monoclinic SrCa3Cl4Br4 (space group No. 8) was studied in r²SCAN, where its unit-cell volume (24 atoms) equals 708.9 Å³.
rhombohedral Al2CS (space group No. 160) was studied in PET-OMAD-S (machine-learned potential), where its unit-cell volume (hexagonal axes) equals 183.7 Å³ and its number of atoms in the cell equals 12.
ZrTaCu2 (space group P4mm) was studied in GGA-PBEsol, where its unit-cell volume (12 atoms) equals 188.1 Å³.
hexagonal TlHf2GeTe2 (space group No. 194) was studied in r²SCAN+rVV10, where its unit-cell volume (12 atoms) equals 318.5 Å³.
Within r²SCAN+U, monoclinic Ni4TaNb3Sb4O24 (space group No. 3) is found to have a unit-cell volume of 407.5 Å³ and a number of formula units Z of 1.
Within r²SCAN+rVV10, triclinic MoZn16Sn15Sb16As16 (space group No. 1) is found to have a unit-cell volume (Z = 1) of 1773 Å³ and a volume per atom of 27.70 Å³.
Within GGA-PBEsol, orthorhombic AgNi2Sn (space group No. 25) is found to have a unit-cell volume of 114.2 Å³, a number of atoms in the cell of 8 and a volume per atom of 14.28 Å³.
orthorhombic ordered SnSe0.25Te0.75 (space group No. 47) was studied in GGA-PBEsol, where its unit-cell volume (8 atoms) equals 238.6 Å³.
orthorhombic Hf3NiGe2 (space group No. 62) was studied in r²SCAN, where its unit-cell volume (Z = 4) equals 423.3 Å³ and its volume per atom equals 17.64 Å³.
orthorhombic Li2MnCl4 (space group No. 65) was studied in GGA-PBEsol, where its unit-cell volume equals 267.8 Å³ and its number of atoms in the cell equals 14.
tetragonal Ta8Pt (space group No. 139) was studied in r²SCAN, where its unit-cell volume (Z = 2) equals 316.9 Å³ and its volume per atom equals 17.61 Å³.
cubic Re6AlGe (space group No. 200) was studied in MACE-MPA-0 (machine-learned potential), where its unit-cell volume equals 115.3 Å³, its number of formula units Z equals 1 and its volume per atom equals 14.41 Å³.
Within r²SCAN+rVV10, cubic FrAt (space group No. 221) is found to have a unit-cell volume of 104.5 Å³ and a number of formula units Z of 1.
Within LDA, orthorhombic Lu2ScNb (space group No. 25) is found to have a unit-cell volume (4 atoms) of 89.44 Å³.
Ba2MgSnTe4 (space group P2/m) was studied in r²SCAN, where its unit-cell volume (Z = 1) equals 292.2 Å³.
Within r²SCAN, Ti2TcCo (space group Fm-3m) is found to have a unit-cell volume (16 atoms) of 222.6 Å³.